Simulation summary

NiSiO₃ (R3̄) by r2SCAN => conventional cell volume (hexagonal axes, 30 atoms) 261.0 Å³
Na2TlPO4 (I-42m) by AM05 => cell volume V 236.5 Å³, number of formula units Z 2
Li₃TlF₆ (R3) by r2SCAN => cell volume (hexagonal axes, Z = 3) 324.6 Å³, volume per atom 10.82 Å³
SmRu₂Si₂ (I4/mmm) by r2SCAN => cell volume V 169.4 Å³, number of atoms in the cell 10
PbFeGaO₄ (C2) by r2SCAN+U => volume of the conventional unit cell 432.3 Å³, number of formula units Z 4
alpha-cristobalite GeO₂ by r2SCAN => volume of the conventional unit cell 176.6 Å³, number of formula units Z 4
LaAg₂Bi₂ (Cmcm) by r2SCAN => unit cell volume (20 atoms) 527.6 Å³, volume per atom 26.38 Å³
WRu₄Al₃ (P4/mmm) by SCAN => unit-cell volume (8 atoms) 107.9 Å³, volume per atom 13.49 Å³